compound & symmetry & method & result \\
\hline
tetragonal Mg$_8$Pd$_4$Y & I4/mmm & r²SCAN & convex hull distance ΔE$_{hull}$ 46 meV/atom; cohesive energy 3.12 eV/atom; DOS at the Fermi level 0.45 per eV per atom; γ$_{bare}$ 13.8 mJ/(mol K²); calculated density 4.79 g/cm³ \\
orthorhombic CuPdPtSe$_4$ & Imma & r²SCAN & convex hull distance ΔE$_{hull}$ 26 meV/atom; cohesive energy 3.74 eV/atom; DOS at the Fermi level 0.47 per eV per atom; γ$_{bare}$ 7.70 mJ/(mol K²); calculated density 7.88 g/cm³; E$_{form}$ (SOC) -0.335 eV/atom \\
tetragonal ordered Mg$_{2.5}$Zn$_{0.5}$Ga$_2$ & P4/mmm & r²SCAN & convex hull distance ΔE$_{hull}$ 63 meV/atom; cohesive energy 2.24 eV/atom; DOS at the Fermi level 0.31 per eV per atom; γ$_{bare}$ 3.65 mJ/(mol K²); calculated density 4.21 g/cm³ \\
tetragonal Ga$_5$RuY & P4/mmm & r²SCAN & convex hull distance ΔE$_{hull}$ 41 meV/atom; cohesive energy 4.03 eV/atom; DOS at the Fermi level 0.31 per eV per atom; γ$_{bare}$ 5.11 mJ/(mol K²); calculated density 7.09 g/cm³ \\
tetragonal Al$_4$Cu$_4$Sr & I4/m & r²SCAN & convex hull distance ΔE$_{hull}$ 100 meV/atom; cohesive energy 3.77 eV/atom; DOS at the Fermi level 0.18 per eV per atom; γ$_{bare}$ 3.78 mJ/(mol K²); calculated density 4.69 g/cm³ \\
HfZr2Bi3 & Cmcm & r²SCAN+rVV10 & convex hull distance ΔE$_{hull}$ 0.0 meV/atom; cohesive energy 4.83 eV/atom; DOS at the Fermi level 0.54 per eV per atom; γ$_{bare}$ 7.56 mJ/(mol K²); calculated density 11.04 g/cm³; E$_{form}$ (SOC) -0.419 eV/atom \\
AgZn2Al & R-3m & r²SCAN & convex hull distance ΔE$_{hull}$ 38 meV/atom; cohesive energy 2.35 eV/atom; DOS at the Fermi level 0.26 per eV per atom; γ$_{bare}$ 2.44 mJ/(mol K²); calculated density 7.12 g/cm³ \\
monoclinic PdZn & C2/m & r²SCAN & convex hull distance ΔE$_{hull}$ 71 meV/atom; cohesive energy 3.31 eV/atom; DOS at the Fermi level 0.26 per eV per atom; γ$_{bare}$ 1.20 mJ/(mol K²); calculated density 10.1 g/cm³ \\
tetragonal NiPd$_{12}$Pt$_3$ & P4/mmm & r²SCAN & convex hull distance ΔE$_{hull}$ 28 meV/atom; cohesive energy 4.44 eV/atom; DOS at the Fermi level 1.30 per eV per atom; γ$_{bare}$ 49.1 mJ/(mol K²); calculated density 13.49 g/cm³; E$_{form}$ (SOC) -0.013 eV/atom \\
MnInSn2Se4 & P2/m & r²SCAN+rVV10 & convex hull distance ΔE$_{hull}$ 98 meV/atom; cohesive energy 3.52 eV/atom; DOS at the Fermi level 0.24 per eV per atom; γ$_{bare}$ 4.48 mJ/(mol K²); calculated density 6.12 g/cm³; E$_{form}$ (SOC) -0.530 eV/atom \\
rhombohedral GeRhSr$_2$ & R3m & r²SCAN+rVV10 & convex hull distance ΔE$_{hull}$ 54 meV/atom; cohesive energy 4.00 eV/atom; DOS at the Fermi level 0.83 per eV per atom; γ$_{bare}$ 7.80 mJ/(mol K²); calculated density 4.49 g/cm³ \\
tetragonal Mg$_3$Sc & P4/mmm & r²SCAN & convex hull distance ΔE$_{hull}$ 7 meV/atom; cohesive energy 2.32 eV/atom; DOS at the Fermi level 0.67 per eV per atom; γ$_{bare}$ 6.32 mJ/(mol K²); calculated density 2.13 g/cm³ \\
tetragonal O$_6$OsRa$_2$Sr & I4/m & r²SCAN & convex hull distance ΔE$_{hull}$ 0.0 meV/atom; cohesive energy 5.39 eV/atom; DOS at the Fermi level 0.55 per eV per atom; γ$_{bare}$ 13.0 mJ/(mol K²); calculated density 8.48 g/cm³; E$_{form}$ (SOC) -2.406 eV/atom \\
orthorhombic Ga$_4$Mg$_9$Pd$_{11}$ & Cmmm & r²SCAN & convex hull distance ΔE$_{hull}$ 21 meV/atom; cohesive energy 3.66 eV/atom; DOS at the Fermi level 0.28 per eV per atom; γ$_{bare}$ 16.1 mJ/(mol K²); calculated density 7.30 g/cm³ \\
Ca4Ga2Si5 & P2/m & r²SCAN & convex hull distance ΔE$_{hull}$ 98 meV/atom; cohesive energy 3.82 eV/atom; DOS at the Fermi level 0.25 per eV per atom; γ$_{bare}$ 6.5 mJ/(mol K²); calculated density 3.04 g/cm³ \\
tetragonal Mg$_2$Pd$_3$Zn & P4/mmm & r²SCAN & convex hull distance ΔE$_{hull}$ 8 meV/atom; cohesive energy 3.54 eV/atom; DOS at the Fermi level 0.25 per eV per atom; γ$_{bare}$ 3.48 mJ/(mol K²); calculated density 7.95 g/cm³ \\
orthorhombic AuSr & Pnma & r²SCAN & convex hull distance ΔE$_{hull}$ 0.0 meV/atom; cohesive energy 3.43 eV/atom; DOS at the Fermi level 0.48 per eV per atom; γ$_{bare}$ 2.28 mJ/(mol K²); calculated density 8.05 g/cm³; E$_{form}$ (SOC) -0.819 eV/atom \\
C14 Laves phase Ru$_2$Tm & - & r²SCAN & convex hull distance ΔE$_{hull}$ 0.0 meV/atom; DOS at the Fermi level 0.99 per eV per atom; γ$_{bare}$ 7.02 mJ/(mol K²); calculated density 12 g/cm³; total magnetization excluding 4f moments 0.15 μB per formula unit \\
tetragonal MgPdPt$_6$ & P4/mmm & r²SCAN & convex hull distance ΔE$_{hull}$ 13 meV/atom; cohesive energy 5.32 eV/atom; DOS at the Fermi level 1.04 per eV per atom; γ$_{bare}$ 19.68 mJ/(mol K²); calculated density 17.82 g/cm³; E$_{form}$ (SOC) -0.318 eV/atom \\
hexagonal Al$_3$IrNiRhZr$_3$ & P$\bar{6}$ & r²SCAN & convex hull distance ΔE$_{hull}$ 9 meV/atom; cohesive energy 5.88 eV/atom; DOS at the Fermi level 0.45 per eV per atom; γ$_{bare}$ 9.54 mJ/(mol K²); calculated density 7.79 g/cm³; E$_{form}$ (SOC) -0.875 eV/atom \\
tetragonal In$_5$RhYb & P4/mmm & r²SCAN & convex hull distance ΔE$_{hull}$ 0.0 meV/atom; cohesive energy 3.30 eV/atom; DOS at the Fermi level 0.37 per eV per atom; γ$_{bare}$ 6.16 mJ/(mol K²); calculated density 8.87 g/cm³; E$_{form}$ (SOC) -0.521 eV/atom \\
rhombohedral MnRu$_3$Y$_2$ & R$\bar{3}$m & r²SCAN & convex hull distance ΔE$_{hull}$ 0.0 meV/atom; cohesive energy 5.37 eV/atom; DOS at the Fermi level 0.78 per eV per atom; γ$_{bare}$ 11.04 mJ/(mol K²); calculated density 8.32 g/cm³ \\
tetragonal GaMgN & P4/nmm & r²SCAN & convex hull distance ΔE$_{hull}$ 70 meV/atom; cohesive energy 3.70 eV/atom; DOS at the Fermi level 0.09 per eV per atom; γ$_{bare}$ 0.60 mJ/(mol K²); calculated density 4.78 g/cm³ \\
tetragonal BNb$_4$Zn & P4/mcc & r²SCAN & convex hull distance ΔE$_{hull}$ 51 meV/atom; cohesive energy 5.87 eV/atom; DOS at the Fermi level 0.71 per eV per atom; γ$_{bare}$ 10.08 mJ/(mol K²); calculated density 8.12 g/cm³ \\